Computed values

rock-salt CeAs by DFT-PBE => D_calc 6.65 g/cm^3, formation energy ΔE_cp relative to the most competing phases -199 meV atom⁻¹, cohesive energy 5.10 eV/atom, density of states at the Fermi energy 1.98 per eV per atom; vs experiment: cohesive energy 247 kcal/mol (six-coordinate structure)
PdS2Br6 in C2 by r2SCAN+rVV10 => E_f -0.11 eV/atom
α-YSF by optB86b-vdW => E_f -3.20 eV/atom
WZrC2(11-20) slab in #187, 4.6 Å slab by AM05 => work function φ 3.12 eV
Be-doped Al18Ga18N36 by VASP (PBE+U) => trap level above the valence band edge 0.8545 eV, nonradiative hole capture barrier 0.00398 eV, common logarithm of the hole capture coefficient C_h -4.73 cm³/s, peak temperature in deep level transient spectroscopy 342 K
LaBaPS in #129 by r2SCAN+rVV10 => D_calc 4.70 g/cm^3, formation energy ΔE_cp relative to the most competing phases 51 meV atom⁻¹, cohesive energy 5.35 eV/atom
Ga2Pd3La in #191 by DFT-r2SCAN => E_f -0.84 eV/atom
AuFe2CsO5 in #51 by r2SCAN+U => site magnetic moment (max.) 3.59 μ_B, net magnetization 0.00 T, energy change from FM to the most stable non-FM ordering -336 meV per magnetic atom
rock-salt SnTe in Fm-3m by DFT-PBE => aggregate compressional wave velocity V_P 3.545 km/s, S-wave velocity of the polycrystalline material 2.112 km/s, Debye temperature derived from elastic moduli 217.3 K; vs experiment: longitudinal speed of sound 3250 m/s (ultrasonic pulse echo), transverse speed of sound 1838 m/s, Debye temperature 170.5 K (NaCl type, 4.5e+20 carriers per cm³, from elastic constants)
β-FeB in #62, +2.4% equibiaxial strain in (001), other strain components zero by DFT-PBE => magnetic moment per atom 0.61 μB per atom; vs experiment: unstrained FeB (FeB type, Pnma): saturation moment per atom 0.56 μB (bulk magnetic measurements)
GdWRu4Si3 in P4/nmm by DFT-r2SCAN => bulk modulus B_0 199 GPa
Al3AgCa2 in #166 by DFT-r2SCAN => atomic volume 21.1 A^3/atom